DFT results

* MgCoIrSn [F$\bar{4}$3m, No. 216]: optB88-vdW unit cell volume (16 atoms) 249.5 Å³
* BaAs$_{2}$Cl$_{8}$ [C2/m, No. 12]: HSE06+D3 unit cell volume 657.0 Å³, number of formula units Z 2
* ordered Zn$_{0.375}$Cd$_{0.625}$S [Pm, No. 6]: r²SCAN unit-cell volume 369.3 Å³, number of atoms in the cell 16
* LiNd$_{2}$RuO$_{6}$ [P2$_{1}$/c, No. 14]: r²SCAN+rVV10 conventional cell volume (20 atoms) 236.8 Å³, volume per atom 11.84 Å³
* BaZnInP$_{2}$ [R$\bar{3}$m, No. 166]: r²SCAN unit cell volume (hexagonal axes, 30 atoms) 753.3 Å³, volume per atom 25.11 Å³
* BeMgSn$_{2}$As$_{4}$ [I$\bar{4}$2m, No. 121]: r²SCAN+SOC cell volume V 395.6 Å³, number of formula units Z 2
* Mg2RuH6 [Fm-3m]: HSE cell volume (36 atoms) 285.8 Å³
* CO$_{2}$ [Fm$\bar{3}$m, No. 225]: r²SCAN+rVV10 cell volume 88.01 Å³, number of atoms in the cell 12
* CaF2-type PtAl$_{2}$: vdW-DF-C09 unit cell volume (Z = 4) 209.7 Å³
* RbBa2SbO [P4/mmm]: HSE cell volume (Z = 1) 159.4 Å³
* PtZn [P63/mmc]: revTPSS cell volume 64.39 Å³, number of formula units Z 2
* C$_{12}$H$_{8}$N$_{2}$Te$_{4}$ [P$\bar{1}$, No. 2]: r²SCAN+rVV10 conventional cell volume (Z = 1) 333.1 Å³
* BaLaZnRuO$_{6}$ [I$\bar{4}$, No. 82]: r²SCAN cell volume V (Z = 2) 255.2 Å³
* SmPdGe [Cmcm, No. 63]: PET-OMat-S (machine-learned potential) volume of the unit cell (12 atoms) 252.4 Å³, volume per atom 21.03 Å³
* ordered Na$_{0.25}$Li$_{1.75}$O [P$\bar{4}$3m, No. 215]: PET-OMat-S (machine-learned potential) volume of the conventional unit cell (12 atoms) 109.6 Å³
* Pt$_{2}$GeSi [Fm$\bar{3}$m, No. 225]: LDA conventional cell volume 232.7 Å³, number of formula units Z 4, volume per atom 14.54 Å³
* Mn$_{2}$Pd$_{6}$Ag [C2/m, No. 12]: r²SCAN (remark: not the ground state) cell volume V 273.6 Å³, number of formula units Z 2
* RuSiS [Pmn21]: r²SCAN cell volume V (6 atoms) 90.90 Å³
* Tm$_{3}$Ru$_{2}$Ga$_{9}$ [Immm, No. 71]: r²SCAN conventional cell volume (28 atoms) 481.3 Å³
* ordered GaSbTe$_{2.5}$Se$_{0.5}$ [P1, No. 1]: HSE unit-cell volume 343.7 Å³, number of atoms in the cell 10, volume per atom 34.37 Å³
* V$_{2}$MoO$_{6}$ [C2/m, No. 12]: r²SCAN unit cell volume 372.6 Å³, number of formula units Z 4, volume per atom 10.35 Å³
* BaGe$_{3}$Te$_{4}$ [Pm, No. 6]: GGA-PBEsol unit cell volume (Z = 1) 239.4 Å³
* MgYCu$_{2}$ [Fm$\bar{3}$m, No. 225]: r²SCAN+D3(BJ)+SOC unit cell volume (Z = 4) 282.7 Å³
* SiB6 [Pm-3m]: HSE unit-cell volume (7 atoms) 69.63 Å³, volume per atom 9.947 Å³